Computed values

r2SCAN+rVV10 shifted to the HSE06 gap gives C10H11NTe in P-1 a refractive index at long wavelengths of 1.87, an electronic permittivity of 3.48, a refractive index at 589 nm of 1.93, a birefringence at long wavelengths of 0.278, a birefringence at 589 nm of 0.335 and a Abbe number of 17.

r2SCAN shifted to the HSE06 gap gives monoclinic F1 O1 Rh1 in P2$_{1}$ a refractive index at long wavelengths of 3.17, an electronic permittivity of 10.0, a refractive index at 589 nm of 2.90, a birefringence at long wavelengths of 0.596, a birefringence at 589 nm of 1.153 and an onset of direct absorption at 1 per μm of 1.73 eV.

r2SCAN+U+rVV10 shifted to the HSE06 gap gives Cs2KMoCl6 in Fm-3m a refractive index at long wavelengths of 1.76, an electronic permittivity of 3.09, a refractive index at 589 nm of 1.79, a Abbe number of 30, an onset of direct absorption at 1 per μm of 4.40 eV and a computed onset above band gap of 0.75 eV.

r2SCAN shifted to the HSE06 gap predicts that monoclinic As1 Cu1 O2 in C2 has a refractive index at long wavelengths of 2.09, an electronic permittivity of 4.38, a refractive index at 589 nm of 2.18, a birefringence at long wavelengths of 0.212, a birefringence at 589 nm of 0.256 and a Abbe number of 15.

r2SCAN shifted to the HSE06 gap gives orthorhombic O7 Rb2 Te2 in Pbam a refractive index at long wavelengths of 1.83, an electronic permittivity of 3.35, a refractive index at 589 nm of 1.87, a birefringence at long wavelengths of 0.023, a birefringence at 589 nm of 0.024 and a Abbe number of 23.

r2SCAN shifted to the HSE06 gap predicts that SrCuF6 in P-1 has a refractive index at long wavelengths of 2.01, an electronic permittivity of 4.03, a refractive index at 589 nm of 2.00, a birefringence at long wavelengths of 0.252, a birefringence at 589 nm of 0.160 and an onset of direct absorption at 1 per μm of 1.95 eV.

r2SCAN shifted to the HSE06 gap predicts that orthorhombic Be4 F1 H7 in Pmn2$_{1}$ has a refractive index at long wavelengths of 1.61, an electronic permittivity of 2.59, a refractive index at 589 nm of 1.63, a birefringence at long wavelengths of 0.023, a birefringence at 589 nm of 0.025 and a Abbe number of 43.

r2SCAN shifted to the HSE06 gap with spin–orbit coupling predicts that monoclinic N3 Na2 U1 in C2/m has a refractive index at long wavelengths of 3.16, an electronic permittivity of 10.0, a refractive index at 589 nm of 2.28, a birefringence at long wavelengths of 1.635, a birefringence at 589 nm of 1.877 and an onset of direct absorption at 1 per μm of 0.87 eV.

r2SCAN+rVV10 shifted to the HSE06 gap predicts that orthorhombic Ba2 Cu1 S5 Te1 in Cmc2$_{1}$ has a refractive index at long wavelengths of 3.13, an electronic permittivity of 9.80, a refractive index at 589 nm of 2.70, a birefringence at long wavelengths of 1.176, a birefringence at 589 nm of 0.436 and an onset of direct absorption at 1 per μm of 1.36 eV.

r2SCAN+rVV10 shifted to the HSE06 gap predicts that rhombohedral Cl8 Cs1 In2 Li1 in R-3 has a refractive index at long wavelengths of 1.74, an electronic permittivity of 3.04, a refractive index at 589 nm of 1.77, a birefringence at long wavelengths of 0.026, a birefringence at 589 nm of 0.029 and a Abbe number of 36.

r2SCAN+U shifted to the HSE06 gap predicts that triclinic Mn4 O12 P3 in P-1 has a refractive index at long wavelengths of 1.77, an electronic permittivity of 3.15, a refractive index at 589 nm of 1.86, a birefringence at long wavelengths of 0.196, a birefringence at 589 nm of 0.705 and an onset of direct absorption at 1 per μm of 2.00 eV.

r2SCAN shifted to the HSE06 gap gives Rb2SnSi3O9 in P63/m a refractive index at long wavelengths of 1.61, an electronic permittivity of 2.60, a refractive index at 589 nm of 1.62, a birefringence at long wavelengths of 0.008, a birefringence at 589 nm of 0.008 and a Abbe number of 74.

r2SCAN shifted to the HSE06 gap with spin–orbit coupling gives CsRbPbCl4 in I4mm a refractive index at long wavelengths of 1.80, an electronic permittivity of 3.25, a refractive index at 589 nm of 1.92, a birefringence at long wavelengths of 0.062, a birefringence at 589 nm of 0.154 and an onset of direct absorption at 1 per μm of 2.42 eV.

r2SCAN shifted to the HSE06 gap gives monoclinic F7 Sc1 Sn1 in P2$_{1}$ a refractive index at long wavelengths of 1.50, an electronic permittivity of 2.24, a refractive index at 589 nm of 1.51, a birefringence at long wavelengths of 0.020, a birefringence at 589 nm of 0.021 and a Abbe number of 74.

r2SCAN+rVV10 shifted to the HSE06 gap predicts that RbNbH2Cl8 in P-1 has a refractive index at long wavelengths of 1.86, an electronic permittivity of 3.47, a refractive index at 589 nm of 1.95, a birefringence at long wavelengths of 0.056, a birefringence at 589 nm of 0.058 and a Abbe number of 12.

r2SCAN shifted to the HSE06 gap gives rhombohedral F6 Os1 Rb1 in R-3 a refractive index at long wavelengths of 1.58, an electronic permittivity of 2.51, a refractive index at 589 nm of 1.60, a birefringence at long wavelengths of 0.017, a birefringence at 589 nm of 0.017 and a Abbe number of 41.

r2SCAN shifted to the HSE06 gap predicts that monoclinic Nb1 O8 P2 Tl1 in P2$_{1}$/c has a refractive index at long wavelengths of 1.81, an electronic permittivity of 3.29, a refractive index at 589 nm of 1.85, a birefringence at long wavelengths of 0.074, a birefringence at 589 nm of 0.079 and a Abbe number of 29.

r2SCAN shifted to the HSE06 gap predicts that monoclinic H1 Na2 P1 Zn1 in P2$_{1}$/m has a refractive index at long wavelengths of 2.43, an electronic permittivity of 5.92, a refractive index at 589 nm of 2.65, a birefringence at long wavelengths of 0.233, a birefringence at 589 nm of 0.329 and an onset of direct absorption at 1 per μm of 2.73 eV.

r2SCAN+rVV10 shifted to the HSE06 gap predicts that orthorhombic Br1 Cl3 Ti1 in Pmn2$_{1}$ has a refractive index at long wavelengths of 1.88, an electronic permittivity of 3.54, a refractive index at 589 nm of 1.95, a birefringence at long wavelengths of 0.071, a birefringence at 589 nm of 0.093 and a Abbe number of 17.

r2SCAN shifted to the HSE06 gap gives cubic CsClO$_{4}$ a refractive index at long wavelengths of 1.52, an electronic permittivity of 2.31, a refractive index at 589 nm of 1.53, a Abbe number of 75, an onset of direct absorption at 1 per μm of 8.63 eV and a computed onset above band gap of 1.24 eV. In the lab, CsClO4 (Pnma) shows a refractive index of 1.479 (at 589 nm).

r2SCAN+rVV10 shifted to the HSE06 gap gives orthorhombic Br1 I2 K3 in Immm a refractive index at long wavelengths of 1.69, an electronic permittivity of 2.86, a refractive index at 589 nm of 1.73, a birefringence at long wavelengths of 0.002, a birefringence at 589 nm of 0.002 and a Abbe number of 30.